Calculated properties

crystal, space group, theory, result
CsK3S2, P-4m2, PBEsol, conventional cell volume 213.0 Å³; number of atoms in the cell 6
RhCo6Al, P-6m2, PBEsol, unit cell volume (Z = 1) 89.00 Å³
CaLaSi4, P6/mmm, r2SCAN, cell volume (Z = 1) 125.6 Å³
Lu3As2Bi, P-3m1, rev-vdW-DF2, cell volume 149.2 Å³; number of atoms in the cell 6
K4CaAs2, P-4m2, r2SCAN, unit cell volume (7 atoms) 219.0 Å³
BiSe (bismuth monoselenide), F-43m, PBE+D3(BJ), unit cell volume 301.6 Å³; number of formula units Z 4
AlN (aluminum nitride), -, HSEsol, cell volume (Z = 2) 41.00 Å³
LuMg2, P4/nmm, PBE, cell volume V 149.6 Å³; number of atoms in the cell 6; volume per atom 24.94 Å³